DFT results

hexagonal Nb1 Se2 Ti1 (P63/mmc) | vdW-DF3-opt2 | conventional cell volume (Z = 2) 138.0 Å³ | volume per atom 17.25 Å³
V4N (Pm-3m) | r²SCAN | cell volume V 59.72 Å³ | number of atoms in the cell 5 | volume per atom 11.94 Å³
monoclinic Ag2 Ga2 Se3 Te1 (C2) | r2SCAN+rVV10 | unit cell volume 413.0 Å³ | number of formula units Z 2 | volume per atom 25.81 Å³
orthorhombic As1 Se1 Y2 (Pmmn) | GGA-PBEsol | unit-cell volume (Z = 2) 187.7 Å³
tetragonal As2 Cd1 Mg1 O2 Y2 (P-4m2) | SevenNet-0 (machine-learned potential) | conventional cell volume (8 atoms) 152.1 Å³
triclinic Eu1 O4 Os1 (P-1) | r²SCAN | conventional cell volume (24 atoms) 305.0 Å³
orthorhombic Ba1 In3 Pt2 (Cmcm) | r²SCAN | unit cell volume (Z = 4) 574.1 Å³ | volume per atom 23.92 Å³
monoclinic Al1 Co3 Cu1 (P2/m) | GGA-PBEsol | unit-cell volume (10 atoms) 111.6 Å³
hexagonal As1 Be1 Li1 (P63/mmc) | PET-MAD-S 1.6 (machine-learned potential) | unit cell volume 94.58 Å³ | number of atoms in the cell 6
trigonal S3 Sc2 Tl1 (P-3m1) | r2SCAN+rVV10 | cell volume V (Z = 1) 129.4 Å³ | volume per atom 21.56 Å³
rhombohedral Ag1 Al2 Cu3 Pt2 (R3m) | EAM (force field) | volume of the conventional unit cell (hexagonal axes, Z = 3) 332.1 Å³
monoclinic Cd2 Hf1 O6 Sn1 (Cm) | SevenNet-0 (machine-learned potential) | cell volume V (20 atoms) 282.2 Å³
tetragonal thallium tetrafluoroaluminate (I4/mcm) | r²SCAN | conventional cell volume (24 atoms) 329.3 Å³
monoclinic As4 Ni2 Pd2 Ti3 (Pm) | r²SCAN | unit cell volume (11 atoms) 170.9 Å³
cubic Ca3 Ge1 N1 (Pm-3m) | GGA-PBE | unit cell volume (Z = 1) 112.2 Å³ | volume per atom 22.44 Å³
NaHoF4 (P4/nbm) | r2SCAN0 | unit cell volume (Z = 2) 153.1 Å³ | volume per atom 12.76 Å³
monoclinic gallium selenide (C2/m) | LDA (remark: doubtful: it relaxed to a cell whose proportions differ from the given one's by over 8%) | cell volume V 186.1 Å³ | number of formula units Z 4
Ca3PtO4 (I4/mmm) | HSE | unit cell volume (Z = 2) 219.2 Å³
cubic Rh1 Sb1 Se1 (P213) | r2SCAN+D4 | cell volume V (12 atoms) 238.3 Å³
M'-yttrium tantalate (P2/c) | r2SCAN+rVV10 | unit cell volume (Z = 2) 145.7 Å³ | volume per atom 12.14 Å³
tetragonal Al1 N4 Sc2 Y1 (P4mm) | PET-OMat-S (machine-learned potential) | cell volume 95.23 Å³ | number of formula units Z 1 | volume per atom 11.90 Å³
rhombohedral Cu3 Sc1 Se3 (R-3) | vdW-DF-cx | conventional cell volume (hexagonal axes, 42 atoms) 774.1 Å³
AgNbO3 (Pm-3m) | r²SCAN | unit cell volume (Z = 1) 62.15 Å³
hexagonal tantalum arsenide (P63/mmc) | GGA-PBEsol | unit cell volume 67.69 Å³ | number of atoms in the cell 4
BaCuF4 (I4/mcm) | r²SCAN | volume of the conventional unit cell (Z = 4) 392.4 Å³
orthorhombic Ag2 S1 Se2 Si1 (Cmc21) | vdW-DF2 | unit cell volume 632.3 Å³ | number of formula units Z 4
monoclinic Br8 K2 Na1 Pa1 (P2/m) | r2SCAN+rVV10 | cell volume V (12 atoms) 448.9 Å³
Sr8Sb4SeS (I-4) | r2SCAN+rVV10 | volume of the conventional unit cell 928.5 Å³ | number of formula units Z 2 | volume per atom 33.16 Å³
monoclinic Hf1 Si4 V1 W2 (Pm) | GGA-PBEsol | cell volume 231.1 Å³ | number of atoms in the cell 16
monoclinic Ru1 Ta1 (P2/m) | r²SCAN | volume of the unit cell (Z = 6) 189.4 Å³ | volume per atom 15.78 Å³
orthorhombic Co4 P4 Sc3 (Immm) | GGA-PBEsol | volume of the unit cell 280.3 Å³ | number of formula units Z 2
trigonal Cl7 I1 Nb3 (P3m1) | r2SCAN+rVV10 | conventional cell volume (11 atoms) 275.6 Å³ | volume per atom 25.05 Å³